Computed values

Task: estimate the PBEsol result for Sc2GeTe (P63/mmc, no. 194).
Answer: cell volume 179.7 Å³, number of formula units Z 2 and volume per atom 22.47 Å³

Task: estimate the HISS result for Ge5S4Te (R-3m, no. 166).
Answer: cell volume (hexagonal axes) 626.8 Å³, number of formula units Z 3 and volume per atom 20.89 Å³